Calculated properties

MS-PBEl run on C54-TiSi2 finished: conventional cell volume (Z = 8) = 338.1 Å³, volume per atom = 14.09 Å³
PET-OMat-S (machine-learned potential) run on Ga3Al3As5P in #156 finished: conventional cell volume = 278.1 Å³, number of atoms in the cell = 12
PET-OMat-S (machine-learned potential) run on PtInSn in #216 finished: conventional cell volume = 273.6 Å³, number of formula units Z = 4
r2SCAN meta-GGA run on apatite-type Cd5(PO4)3Cl finished: conventional cell volume (Z = 2) = 535.1 Å³
HSE06+D3 run on Bi2Te2S in #166 finished: conventional cell volume (hexagonal axes, 15 atoms) = 442.5 Å³
MACE-MPA-0 (machine-learned potential) run on Cs2Rb2RhO4 in #8 finished: conventional cell volume = 434.6 Å³, number of formula units Z = 2, volume per atom = 24.14 Å³
r2SCAN meta-GGA run on ScRe3Al8 in P6/mmm finished: conventional cell volume = 183.0 Å³, number of atoms in the cell = 12
SevenNet-l3i5 (machine-learned potential) run on ThMnSe3 in #63 (remark: not the ground state) finished: conventional cell volume (20 atoms) = 485.0 Å³, volume per atom = 24.25 Å³